First-principles data

Formula  Space group  Method  Average bond length from Sb to its 4 closest atoms [angstrom]  Average bond length from P to its 4 closest atoms [angstrom]
AlGa3AsSb2P  No. 6  HSE06 hybrid DFT  2.631  2.415